First-principles data

## Ba1 Ga2 O6 Si1 (C2/c, no. 15)
r2SCAN meta-GGA results
electron effective mass: 0.45 m_e